According to DFT (r2SCAN), Li10B14O25Cl2 (F23) has a highest electromechanical coupling k² in the thickness-shear mode of 0.2 %, a maximum clamped-film piezoelectric constant e_31,f of 0.12 C/m² and a max. energy harvesting FoM of 0.2 GPa. According to r²SCAN+rVV10 and r²SCAN, Ag2HgGeTeS3 (Cm) has a highest electromechanical coupling k² in the thickness-shear mode of 7.4 %, a maximum clamped-film piezoelectric constant e_31,f of 0.59 C/m² and a max. energy harvesting FoM of 2.4 GPa.